Task: estimate the evGW0@r2SCAN result for a Ti atom occupying a Ge lattice site in germanium disulfide (GeS$_{2}$) (space group I$\bar{4}$2d, tetragonal) (1 in 10).
Answer: computed max. energy gap near E$_{F}$ 3.789 eV and computed electronic gap between occupied and empty levels 3.789 eV
As measured, undoped GeS2 (amorphous) has an optical gap of 3.07 eV.

Task: estimate the SOGGA11 result for Bi substituting for Se in Cd3Se2Te (space group Imm2) (1 in 10).
Answer: computed max. energy gap near E$_{F}$ 1.312 eV and computed electronic gap between occupied and empty levels 0.000 eV

Q: What does HSE give for a neutral Al antisite on the Y site in Al$_{2}$ScYN$_{4}$ (space group P2/m, monoclinic) (32-atom cell)?
A: The computed max. energy gap near E$_{F}$ is 2.065 eV and the computed electronic gap between occupied and empty levels is 2.065 eV.

Task: estimate the HSE result for a Cl atom occupying an O lattice site (3-fold site) in MnBaS$_{2}$O$_{8}$ (space group R$\bar{3}$, rhombohedral) (1 in 32).
Answer: computed max. energy gap near E$_{F}$ 2.611 eV, computed electronic gap between occupied and empty levels 2.265 eV, net spin magnetic moment per cell 21 μ_B and largest on-site spin moment 4.500 μ_B

Task: estimate the HSE06+SOC result for Ga$_{7}$Te$_{10}$ (space group R32, rhombohedral).
Answer: computed max. energy gap near E$_{F}$ 1.491 eV and computed electronic gap between occupied and empty levels 1.491 eV

Task: estimate the DD-RSH-CAM result for a Re atom occupying a Ti lattice site in rutile (titanium dioxide) (1 in 16) (remark: doubtful).
Answer: computed max. energy gap near E$_{F}$ 2.390 eV
As measured, undoped TiO2 (rutile, P42/mnm) has a band gap of 3.0 eV (direct).

Q: What does r²SCAN give for V substituting for Si in 3C-SiC (space group F-43m) (1 in 27) (remark: doubtful: the run may have ended in a false, metastable or unconverged electronic or spin state)?
A: The computed max. energy gap near E$_{F}$ is 1.376 eV and the computed electronic gap between occupied and empty levels is 0.000 eV.
Experimentally, undoped SiC (3C, F-43m) has a band gap of 2.2 eV (298 K).

Task: estimate the RS-DDH result for a Zn atom occupying a Co lattice site in CoAuO$_{2}$ (space group P6$_{3}$/mmc, hexagonal) (1 in 8) (remark: doubtful).
Answer: computed max. energy gap near E$_{F}$ 0.685 eV, net spin magnetic moment per cell 0.000 μ_B and largest on-site spin moment 0.000 μ_B